DFT results

AuCu3-type LuPt3
functional: MS2
unit cell volume: 64.96 Å³
number of formula units Z: 1

SrCaMg4Si2Sn2 (Amm2)
functional: r2SCAN
unit cell volume: 494.2 Å³
number of atoms in the cell: 20

Co5Cu2Al7 (P4/mmm)
functional: PBEsol
unit cell volume (14 atoms): 163.9 Å³

WIr (Cmmm)
functional: HSE06
unit cell volume (Z = 4): 119.3 Å³

Ag2S (Pn-3m)
functional: PET-OMat-S (machine-learned potential)
unit cell volume (Z = 2): 161.2 Å³

Ti2Sn (P63/mmc)
functional: HSE06
unit cell volume: 107.5 Å³
number of formula units Z: 2

Pd8CuGa2 (Immm)
functional: r2SCAN
unit cell volume: 325.2 Å³
number of atoms in the cell: 22
volume per atom: 14.78 Å³

C8H15N3S (P-1)
functional: r²SCAN+rVV10
unit cell volume (Z = 2): 461.7 Å³

Na4BrCl3 (Pm-3m)
functional: r2SCAN
remark: doubtful: the differences between the cells may be largely numerical noise or rounding
unit cell volume: 183.7 Å³
number of formula units Z: 1

YAgCr2O8 (I-4)
functional: r2SCAN
unit cell volume: 288.0 Å³
number of atoms in the cell: 24
volume per atom: 12.00 Å³

YIn2Sc3Pd6 (Immm)
functional: PET-MAD-S 1.6 (machine-learned potential)
unit cell volume: 436.4 Å³
number of formula units Z: 2
volume per atom: 18.18 Å³

TaNbW2Mo8 (P-1)
functional: PET-OMAD-S (machine-learned potential)
unit cell volume: 188.6 Å³
number of formula units Z: 1

Nb2C (P-3m1)
functional: PBE
unit cell volume: 42.54 Å³
number of atoms in the cell: 3

SrLu2S4 (Pnma)
functional: r2SCAN
unit cell volume (Z = 4): 656.6 Å³

ordered InSe0.5S0.5 (P-6m2)
functional: revPBE+D3(BJ)
unit cell volume (8 atoms): 215.6 Å³

TaNb3RuN5 (P3m1)
functional: PBEsol
unit cell volume: 105.7 Å³
number of formula units Z: 1
volume per atom: 10.57 Å³

FePd3As2 (C2/m)
functional: r2SCAN
unit cell volume: 368.6 Å³
number of atoms in the cell: 24

Sc2HfN (Immm)
functional: r2SCAN
unit cell volume (Z = 2): 145.0 Å³

HfTi3O8 (Cm)
functional: SevenNet-l3i5 (machine-learned potential)
unit cell volume: 296.8 Å³
number of formula units Z: 2
volume per atom: 12.37 Å³

Tl3AgAl2F10 (Pmm2)
functional: rev-vdW-DF2
unit cell volume: 305.0 Å³
number of formula units Z: 1
volume per atom: 19.06 Å³

FePTe (P2_1/c)
functional: MACE-MPA-0 (machine-learned potential)
unit cell volume (Z = 4): 193.6 Å³

Ca8MgNiPtCd (Imm2)
functional: r2SCAN
unit cell volume (Z = 4): 1448 Å³

RaMn2O(AsO4)2 (C2)
functional: r²SCAN+U
unit cell volume: 418.9 Å³
number of atoms in the cell: 28
volume per atom: 14.96 Å³

Ga4P2BiSb (P-4m2)
functional: PBEsol
unit cell volume (8 atoms): 197.7 Å³

MnFe (Pm-3m)
functional: BLYP
unit cell volume: 23.26 Å³
number of atoms in the cell: 2

Mg2AgPtSb2 (P-4m2)
functional: LDA
unit cell volume (Z = 1): 125.1 Å³

MnAuCoGe (F-43m)
functional: r²SCAN-L
unit cell volume (16 atoms): 240.9 Å³

MgSb2 (P2_1/m)
functional: PBEsol
unit cell volume: 155.7 Å³
number of atoms in the cell: 6

LaNiAl (C2/m)
functional: r2SCAN
unit cell volume (Z = 4): 250.7 Å³

LiAg (I4_1/amd)
functional: r2SCAN
unit cell volume: 131.6 Å³
number of formula units Z: 4

NaLiZnSe2 (C2/m)
functional: HSE06
unit cell volume: 449.1 Å³
number of formula units Z: 4

Sr2ZrRuO6 (P4/mmm)
functional: SevenNet-0 (machine-learned potential)
remark: not the ground state
unit cell volume (Z = 1): 137.8 Å³